DFT results

## Ti2Zr2O (P4/mmm)
LAK results
conventional cell volume: 86.94 Å³
number of formula units Z: 1

## AgCdBr3 (P2_1)
r²SCAN+D4 results
conventional cell volume (10 atoms): 312.4 Å³

## HfV2Mn (Immm)
HSEsol results
conventional cell volume: 112.0 Å³
number of atoms in the cell: 8

## ZrTe2 (P-3m1)
DFT (LDA) results
conventional cell volume: 82.17 Å³
number of formula units Z: 1

## CsMn4Cl9 (I41/a)
r²SCAN+U+rVV10 results
conventional cell volume (Z = 4): 1383 Å³

## Hf6C2O (P-31m)
MS-B86bl results
conventional cell volume (9 atoms): 141.4 Å³

## AuSn2 (Pnnm)
DFT-r2SCAN results
conventional cell volume: 152.0 Å³
number of formula units Z: 2

## Mg3Sc (Pm-3m)
CHGNet 0.3.0 (machine-learned potential) results
conventional cell volume: 92.34 Å³
number of atoms in the cell: 4

## Ga4AlAs5 (Cm)
PET-MAD-S 1.6+D3(BJ) (machine-learned potential) results
conventional cell volume: 449.3 Å³
number of formula units Z: 2

## K2AgGaCl6 (Fm-3m)
DFT-PBEsol results
conventional cell volume (40 atoms): 997.1 Å³

## Mo2PdCu (Pmm2)
DFT-r2SCAN results
conventional cell volume (4 atoms): 57.44 Å³

## Sn6SSe4Te (P3m1)
PET-OMat-S (machine-learned potential) results
conventional cell volume: 339.7 Å³
number of formula units Z: 1
volume per atom: 28.31 Å³